Computed values

PdMoTi4 (P4/mmm, #123) by r2SCAN => plasma frequency 4.07 eV, rms Fermi velocity 3.04 ×10⁵ m/s, resistivity times mean free path 9.48 ×10⁻¹⁶ Ω m², lowest plasma frequency 2.77 eV, highest plasma frequency 4.58 eV, resistivity times mean free path along best axis 7.52 ×10⁻¹⁶ Ω m²
Pt5Fe3 (C2/c, #15) by r2SCAN => plasma frequency 4.14 eV, rms Fermi velocity 4.37 ×10⁵ m/s, resistivity times mean free path 16.3 ×10⁻¹⁶ Ω m², lowest plasma frequency 3.35 eV, highest plasma frequency 4.50 eV, resistivity times mean free path along best axis 13.3 ×10⁻¹⁶ Ω m²
Re3Ge7 (Cmcm, #63) by r2SCAN => states at Fermi level with spin-orbit coupling 0.18 per eV per atom
NiAg6F12 (R-3, #148) by r2SCAN+U => plasma frequency 0.84 eV, rms Fermi velocity 1.04 ×10⁵ m/s, resistivity times mean free path 77.6 ×10⁻¹⁶ Ω m², lowest plasma frequency 0.71 eV, highest plasma frequency 1.06 eV, resistivity times mean free path along best axis 50.6 ×10⁻¹⁶ Ω m²
AlMo electrode on a-HfSiO4 by r2SCAN (remark: a learned potential made the glass; this method failed a lab check: effective work function on HfO₂) => effective work function 3.88 eV
half-Heusler MgCuBi (F-43m) by r2SCAN => mean linear thermal expansion at 300 K 17.6 ppm/K, mean linear thermal expansion from 300 to 1000 K 18.3 ppm/K, fully quasi harmonic thermal expansion at 300 K 19.5 ppm/K, electrons part of thermal expansion 0.1 ppm/K, mean Gruneisen parameter at 300 K 1.79, thermal pressure at 300 K 3.3 MPa/K
non-crystalline Si58C19O7H16 (ρ = 2.292 g/cm³) by r2SCAN+rVV10 (remark: a learned potential made the glass) => harmonic heat capacity (500 K) 1.01 J/(g K), harmonic heat capacity (600 K) 1.06 J/(g K)
bcc Li(110)/tetragonal BaNb4O6(001) interface by r2SCAN+rVV10 => work of separation 1.83 J/m², shortest distance across 1.86 Å, contact potential 0.09 eV